Formula; Symmetry; Theory; Result
B6Ti2W; P6/mmm; r2SCAN; "volume of the unit cell (9 atoms) 76.59 Å³; volume per atom 8.510 Å³"
AuSn2; R-3m; PBEsol; "volume of the unit cell (hexagonal axes) 223.3 Å³; number of atoms in the cell 9; volume per atom 24.81 Å³"
CSi5; P3m1; MACE-MPA-0 (machine-learned potential); volume of the unit cell (Z = 1) 102.3 Å³
BiPdSb; P213; r2SCAN; "volume of the unit cell 294.5 Å³; number of formula units Z 4"
InRb2ScTe4; I-42m; r2SCAN+rVV10; "volume of the unit cell 575.0 Å³; number of atoms in the cell 16; volume per atom 35.94 Å³"
SrIrAl4Si2; P4/mmm; r2SCAN; "volume of the unit cell 147.9 Å³; number of formula units Z 1"
Be2F6Ge; C2; r2SCAN+rVV10; "volume of the unit cell 220.1 Å³; number of atoms in the cell 18; volume per atom 12.23 Å³"
GaRhTi2; P4/mmm; r2SCAN; volume of the unit cell (4 atoms) 60.48 Å³
Cd3Mg2STe4; R3m; PET-OMAD-S (machine-learned potential); volume of the unit cell (hexagonal axes, 30 atoms) 949.2 Å³
Ga2LaPdRh; P4/nmm; r2SCAN; "volume of the unit cell 191.6 Å³; number of atoms in the cell 10"
N6TiV2W3; Imm2; PBE; "volume of the unit cell 231.4 Å³; number of atoms in the cell 24"
Sc4MgFe2Ni; I4/mmm; r2SCAN; "volume of the unit cell 286.9 Å³; number of formula units Z 2"
Hg9Mg2S6Te6Zn; Cm; PBEsol; "volume of the unit cell 1388 Å³; number of atoms in the cell 48"
ClHf2IN2; Pmmn; r2SCAN+D4; "volume of the unit cell (12 atoms) 261.2 Å³; volume per atom 21.77 Å³"
Au4CdCs2S4; Ibam; PET-MAD-S 1.6 (machine-learned potential); "volume of the unit cell 1233 Å³; number of atoms in the cell 44"
AgBaCuLi2Se3; Cmcm; r2SCAN; "volume of the unit cell 730.6 Å³; number of formula units Z 4"
Si2Sn; I4/mmm; GFN1-xTB (tight binding); "volume of the unit cell (Z = 2) 100.5 Å³; volume per atom 16.75 Å³"
rock-salt lanthanum monoxide; Fm-3m; r2SCAN+rVV10; "volume of the unit cell 135.0 Å³; number of atoms in the cell 8"
β-tantalum; P42/mnm; r2SCAN; "volume of the unit cell 553.2 Å³; number of atoms in the cell 30"
BaMgNa2V2O8; P-3; r2SCAN; volume of the unit cell (Z = 1) 186.1 Å³
Co2O5Sr2; Ima2; revTPSS; "volume of the unit cell (36 atoms) 469.4 Å³; volume per atom 13.04 Å³"
PbSe5Sn4; I4/mmm; PBEsol; volume of the unit cell (Z = 2) 534.1 Å³
C15 Zn2Zr; Fd-3m; optB88-vdW; volume of the unit cell (24 atoms) 402.1 Å³
RbNaUCl6; P-31c; r2SCAN+U; volume of the unit cell (Z = 2) 620.6 Å³
ordered InAs0.5P0.5; Imm2; PBEsol; "volume of the unit cell 684.4 Å³; number of atoms in the cell 32"
AsCdPSn; I212121; PET-OMAD-S (machine-learned potential); "volume of the unit cell 423.2 Å³; number of formula units Z 4"
AlBaInPd; R3m; PBEsol; volume of the unit cell (hexagonal axes, 12 atoms) 315.3 Å³
Cr5Ru3; P4/mmm; HSE06; "volume of the unit cell 97.09 Å³; number of formula units Z 1"
F6SnTl2; Fm-3m; r2SCAN; "volume of the unit cell 648.0 Å³; number of atoms in the cell 36; volume per atom 18.00 Å³"
AuCoZn2; P4/mmm; PBE; volume of the unit cell (4 atoms) 55.82 Å³
BaPtSn; P213; PET-MAD-S 1.6 (machine-learned potential); "volume of the unit cell 366.2 Å³; number of atoms in the cell 12"
Al3Pt2; P-3m1; PBEsol; "volume of the unit cell (5 atoms) 79.37 Å³; volume per atom 15.87 Å³"